{"formula": "orthorhombic CaCuPuS3", "sg": "Cmcm", "xc": "r²SCAN", "Cu 3d PDOS per atom integrated over occupied states": 9.7, "occupied Cu 3d band center relative to the valence band maximum [eV]": -2.76, "Pu 6d PDOS per atom integrated over occupied states": 2.2, "Pu 5f PDOS per atom integrated over occupied states": 5.3, "occupied Pu 5f band center relative to the valence band maximum [eV]": -0.86, "S 3p PDOS per atom integrated over occupied states": 4.8}
{"formula": "monoclinic Pb3(SeO3)2I2", "sg": "C2/c", "xc": "r²SCAN", "Pb 6s PDOS per atom integrated over occupied states": 1.9, "occupied Pb 6s band center relative to the valence band maximum [eV]": -5.94, "Pb 6p PDOS per atom integrated over occupied states": 1.1, "occupied Pb 6p band center relative to the valence band maximum [eV]": -3.15, "Se 4p PDOS per atom integrated over occupied states": 2.1, "occupied Se 4p band center relative to the valence band maximum [eV]": -5.05}